| formula | symmetry | method | result |
|---|---|---|---|
| ZrTi$_7$Co$_5$ | Imm2, orthorhombic | DFT (r2SCAN) | Zr 4d partial density of states at the Fermi level per eV per Zr atom 1.03; Ti 3d partial density of states at the Fermi level per eV per Ti atom 1.10; Co 3d partial density of states at the Fermi level per eV per Co atom 0.62 |
| Nb$_6$CoGa | Pm$\bar{3}$, cubic | DFT (r2SCAN) | Nb 4d partial density of states at the Fermi level per eV per Nb atom 1.07; Co 3d partial density of states at the Fermi level per eV per Co atom 0.63; Ga 4s partial density of states at the Fermi level per eV per Ga atom 0.033; Ga 4p partial density of states at the Fermi level per eV per Ga atom 0.25 |
| Mg$_3$Ni$_2$In$_7$ | Cmmm, orthorhombic | DFT (r2SCAN) | Ni 3d partial density of states at the Fermi level per eV per Ni atom 0.47; In 5s partial density of states at the Fermi level per eV per In atom 0.11; In 5p partial density of states at the Fermi level per eV per In atom 0.36 |
| MgAg5Au5 | P-1 | DFT (r2SCAN) | Ag 4d partial density of states at the Fermi level per eV per Ag atom 0.034; Au 5d partial density of states at the Fermi level per eV per Au atom 0.064 |
| LaIrAuGe$_2$ | P4/nmm, tetragonal | DFT (r2SCAN) | La 5d partial density of states at the Fermi level per eV per La atom 0.64; La 4f partial density of states at the Fermi level per eV per La atom 0.11; Ir 5d partial density of states at the Fermi level per eV per Ir atom 0.49; Au 5d partial density of states at the Fermi level per eV per Au atom 0.12; Ge 4s partial density of states at the Fermi level per eV per Ge atom 0.036; Ge 4p partial density of states at the Fermi level per eV per Ge atom 0.41 |
| MnFe$_2$Ru | I4/mmm, tetragonal | DFT (r2SCAN) | Mn 3d partial density of states at the Fermi level per eV per Mn atom 0.53; Fe 3d partial density of states at the Fermi level per eV per Fe atom 0.75; Ru 4d partial density of states at the Fermi level per eV per Ru atom 0.88 |
| Au$_6$In$_2$Si | R$\bar{3}$m, rhombohedral | DFT (r2SCAN) | Au 5d partial density of states at the Fermi level per eV per Au atom 0.087; In 5s partial density of states at the Fermi level per eV per In atom 0.13; In 5p partial density of states at the Fermi level per eV per In atom 0.41; Si 3p partial density of states at the Fermi level per eV per Si atom 0.31 |
| Sc$_4$NiPd$_3$ | P4/mmm, tetragonal | DFT (r2SCAN) | Sc 3d partial density of states at the Fermi level per eV per Sc atom 0.64; Ni 3d partial density of states at the Fermi level per eV per Ni atom 0.45; Pd 4d partial density of states at the Fermi level per eV per Pd atom 0.18 |
| ZrNi$_2$Ge$_3$ | I4/mmm, tetragonal | DFT (r2SCAN) | Zr 4d partial density of states at the Fermi level per eV per Zr atom 0.49; Ni 3d partial density of states at the Fermi level per eV per Ni atom 0.40; Ge 4s partial density of states at the Fermi level per eV per Ge atom 0.021; Ge 4p partial density of states at the Fermi level per eV per Ge atom 0.15 |
| Ba$_4$EuPd$_3$O$_{12}$ | C2/m, monoclinic | DFT (r2SCAN) | Ba 5d partial density of states at the Fermi level per eV per Ba atom 0.016; Eu 5d partial density of states at the Fermi level per eV per Eu atom 0.006; Eu 4f partial density of states at the Fermi level per eV per Eu atom 0.71; Pd 4d partial density of states at the Fermi level per eV per Pd atom 0.20; O 2p partial density of states at the Fermi level per eV per O atom 0.13 |
| CeRh$_2$B$_2$C | I4/mmm, tetragonal | DFT (r2SCAN) | Ce 5d partial density of states at the Fermi level per eV per Ce atom 0.28; Ce 4f partial density of states at the Fermi level per eV per Ce atom 1.23; Rh 4d partial density of states at the Fermi level per eV per Rh atom 0.11; B 2p partial density of states at the Fermi level per eV per B atom 0.078; C 2p partial density of states at the Fermi level per eV per C atom 0.043 |
| trigonal Pt2AuTe3 | No. 164 | DFT (r2SCAN) | Pt 5d partial density of states at the Fermi level per eV per Pt atom 0.22; Au 5d partial density of states at the Fermi level per eV per Au atom 0.22; Te 5s partial density of states at the Fermi level per eV per Te atom 0.019; Te 5p partial density of states at the Fermi level per eV per Te atom 0.39 |